DFT results

Calculations on tetragonal NbBi$_2$Br$_2$ (I4/mmm) with DFT-PBE yield a total magnetic moment per formula unit of 0.00 μB.